Calculated properties

Compound & Symmetry & Theory & Result \\
\hline
C$_{13}$H$_{12}$BrN$_{3}$O$_{4}$ & Cc & r²SCAN+rVV10 & V$_{zz}$(Br) 74.6 ×10²¹ V/m²; electric field gradient asymmetry η at the bromine nucleus 0.07; unsigned quadrupole coupling constant (QCC) of Br 557 MHz; highest ν$_{NQR}$(Br) 279 MHz \\
Rb$_{2}$NpSi$_{3}$O$_{9}$ & P6$_{3}$/m & r²SCAN+U & V$_{zz}$(Rb) 5.93 ×10²¹ V/m²; electric field gradient asymmetry η at the rubidium nucleus 0.00; unsigned quadrupole coupling constant (QCC) of Rb 19.1 MHz; highest ν$_{NQR}$(Rb) 9.57 MHz; V$_{zz}$(Si) 3.15 ×10²¹ V/m²; electric field gradient asymmetry η at the silicon nucleus 0.91 \\
nickel gold fluoride (NiAu$_{2}$F$_{8}$) & P2$_{1}$/c & r²SCAN+U & V$_{zz}$(Ni) -2.67 ×10²¹ V/m²; electric field gradient asymmetry η at the nickel nucleus 0.19; unsigned quadrupole coupling constant (QCC) of Ni 10.5 MHz; highest ν$_{NQR}$(Ni) 5.26 MHz \\
C$_{7}$H$_{5}$NO$_{3}$S & P2$_{1}$/c & r²SCAN+rVV10 & V$_{zz}$(N) -7.93 ×10²¹ V/m²; electric field gradient asymmetry η at the nitrogen nucleus 0.44; unsigned quadrupole coupling constant (QCC) of N 3.92 MHz; highest ν$_{NQR}$(N) 3.37 MHz; V$_{zz}$(S) 6.05 ×10²¹ V/m²; electric field gradient asymmetry η at the sulfur nucleus 0.14 \\
V$_{8}$C$_{3}$N$_{2}$ & C2/m & r2SCAN meta-GGA & V$_{zz}$(N) -0.49 ×10²¹ V/m²; electric field gradient asymmetry η at the nitrogen nucleus 0.81; unsigned quadrupole coupling constant (QCC) of N 0.244 MHz; highest ν$_{NQR}$(N) 0.233 MHz \\
TlGeBr2Cl & Cm & r²SCAN+rVV10 & V$_{zz}$(Tl) -4.31 ×10²¹ V/m²; electric field gradient asymmetry η at the thallium nucleus 0.33; V$_{zz}$(Ge) -3.87 ×10²¹ V/m²; electric field gradient asymmetry η at the germanium nucleus 0.15; unsigned quadrupole coupling constant (QCC) of Ge 18.3 MHz; highest ν$_{NQR}$(Ge) 3.05 MHz \\
TeO3 & R-3c & r2SCAN meta-GGA & V$_{zz}$(Te) -2.39 ×10²¹ V/m²; electric field gradient asymmetry η at the tellurium nucleus 0.00; V$_{zz}$(O) 16.5 ×10²¹ V/m²; electric field gradient asymmetry η at the oxygen nucleus 0.52; unsigned quadrupole coupling constant (QCC) of O 10.2 MHz; highest ν$_{NQR}$(O) 2.93 MHz \\
CsCuCrTe2Se & P21/m & r²SCAN+rVV10 & V$_{zz}$(Cs) -8.61 ×10²¹ V/m²; electric field gradient asymmetry η at the cesium nucleus 0.84; unsigned quadrupole coupling constant (QCC) of Cs 0.714 MHz; highest ν$_{NQR}$(Cs) 0.142 MHz; V$_{zz}$(Cu) -3.30 ×10²¹ V/m²; electric field gradient asymmetry η at the copper nucleus 0.57 \\
K$_{3}$TiO$_{3}$(NH$_{2}$) & P$\bar{1}$ & r2SCAN meta-GGA & V$_{zz}$(Ti) 2.90 ×10²¹ V/m²; electric field gradient asymmetry η at the titanium nucleus 0.29; unsigned quadrupole coupling constant (QCC) of Ti 17.3 MHz; highest ν$_{NQR}$(Ti) 3.68 MHz; V$_{zz}$(N) -5.96 ×10²¹ V/m²; electric field gradient asymmetry η at the nitrogen nucleus 0.91 \\
Ba$_{2}$AlSbAs & P2$_{1}$/m & r²SCAN+rVV10 & V$_{zz}$(Al) -1.83 ×10²¹ V/m²; electric field gradient asymmetry η at the aluminum nucleus 0.05; unsigned quadrupole coupling constant (QCC) of Al 6.50 MHz; highest ν$_{NQR}$(Al) 1.95 MHz; V$_{zz}$(Sb) 14.0 ×10²¹ V/m²; electric field gradient asymmetry η at the antimony nucleus 0.50 \\
scandium ruthenium germanide (ScRu$_{4}$Ge$_{3}$) & I4/mmm & r2SCAN meta-GGA & V$_{zz}$(Sc) -0.32 ×10²¹ V/m²; electric field gradient asymmetry η at the scandium nucleus 0.00; unsigned quadrupole coupling constant (QCC) of Sc 1.69 MHz; highest ν$_{NQR}$(Sc) 0.362 MHz; V$_{zz}$(Ru) -1.33 ×10²¹ V/m²; electric field gradient asymmetry η at the ruthenium nucleus 0.48 \\
intermetallic SrPtGa$_{3}$ & I4mm & r2SCAN meta-GGA & V$_{zz}$(Sr) 4.18 ×10²¹ V/m²; electric field gradient asymmetry η at the strontium nucleus 0.00; unsigned quadrupole coupling constant (QCC) of Sr 30.8 MHz; highest ν$_{NQR}$(Sr) 5.13 MHz \\